DFT results

| crystal | space group | system | method | remark | result |
|---|---|---|---|---|---|
| Ba$_{4}$Zr$_{3}$O$_{10}$ (barium zirconium oxide) | No. 139 | substitutional N on the O site (N$_{O}$), site 4c at 0 0.5 0 | r2SCAN with HSE06 band edges | further charges may be stable | trap level E$_{t}$ − E$_{v}$ (+3/+2) 1.33 eV; trap depth E$_{c}$ − E$_{t}$ (+3/+2) 3.36 eV; trap level E$_{t}$ − E$_{v}$ (+2/0) 1.53 eV; trap depth E$_{c}$ − E$_{t}$ (+2/0) 3.15 eV; trap level E$_{t}$ − E$_{v}$ (0/−1) 1.98 eV; trap depth E$_{c}$ − E$_{t}$ (0/−1) 2.71 eV |
| TmTl (100) [Pm-3m] on top of GeSb$_{2}$Te$_{4}$ (0001) [R-3m], coincidence cell 2 | - | - | r2SCAN+rVV10 | this method failed a lab check: work of separation | work of interfacial separation 2.59 J/m2 |